DFT results

Compound; Space group; Theory; Result
Bi2Se3; P2_12_12_1; r2SCAN+rVV10; "volume of the unit cell (20 atoms) 586.0 Å³; volume per atom 29.30 Å³"
beta-CsCl; -; DFT-PBEsol; "cell volume (Z = 4) 328.0 Å³; volume per atom 41.00 Å³"
PdCu2Te6; P-31m; MACE-MPA-0 (machine-learned potential); unit cell volume (Z = 1) 218.2 Å³
V3O7(OH); P2_1/m; r2SCAN+rVV10; volume of the conventional unit cell (Z = 2) 262.8 Å³
Cd2HgZnS4; Amm2; SevenNet-l3i5 (machine-learned potential); "unit cell volume 397.0 Å³; number of formula units Z 2; volume per atom 24.81 Å³"
Ni2Al5; C2/c; DFT-PBEsol; "conventional cell volume 396.4 Å³; number of atoms in the cell 28"
PtSi2; Pnnm; HISS; unit-cell volume (Z = 2) 93.49 Å³
Nb2VC3; P4/mmm; r2SCAN+SOC; "unit cell volume 127.1 Å³; number of atoms in the cell 12; volume per atom 10.59 Å³"
HfGa5; Cmmm; DFT-HSE06; "volume of the conventional unit cell 209.0 Å³; number of formula units Z 2; volume per atom 17.41 Å³"
cubic inverse perovskite Ca3GeO; -; WC; "volume of the conventional unit cell 102.1 Å³; number of formula units Z 1; volume per atom 20.41 Å³"
In3Al3Se2Te4; Cm; rev-vdW-DF2; "volume of the conventional unit cell 767.6 Å³; number of formula units Z 2"
CsMnFeAs2; P4_2/mmc; DFT-r2SCAN; "unit-cell volume 255.9 Å³; number of atoms in the cell 10; volume per atom 25.59 Å³"
defect chalcopyrite CdGa2Se4; -; PET-OMat-S (machine-learned potential); "volume of the unit cell 379.7 Å³; number of atoms in the cell 14"
Cu2UO2(PO4)2; C2/m; DFT-r2SCAN; unit cell volume (Z = 2) 391.8 Å³
Mo3VS8; P-6m2; rev-vdW-DF2; conventional cell volume (Z = 1) 211.8 Å³
Dy5Pd2Pb; I4/mcm; DFT-r2SCAN; "cell volume (32 atoms) 822.1 Å³; volume per atom 25.69 Å³"
FeRh3Ga4; Im-3m; DFT-PBEsol; "volume of the conventional unit cell 207.7 Å³; number of formula units Z 2; volume per atom 12.98 Å³"
Ba2RuSnO6; P4/mmm; DFT-PBEsol; "cell volume (10 atoms) 132.5 Å³; volume per atom 13.25 Å³"
CaNiSi3; I4mm; DFT-r2SCAN; "cell volume (10 atoms) 159.3 Å³; volume per atom 15.93 Å³"
ordered W0.25Mo0.75Ru; P-6m2; DFT-r2SCAN; "unit cell volume (8 atoms) 116.6 Å³; volume per atom 14.58 Å³"
Al4SiTe4; I-4; HSEsol; "cell volume (Z = 2) 515.2 Å³; volume per atom 28.62 Å³"
KNd2CuS4; Cmcm; DFT-HSE06; "unit-cell volume 794.9 Å³; number of formula units Z 4"
BaSrCuP2; Cmc2_1; DFT-PBEsol; "volume of the conventional unit cell 520.1 Å³; number of atoms in the cell 20"
hexagonal Gd2O3; P-3m1; DFT-PBEsol; unit cell volume (5 atoms) 69.38 Å³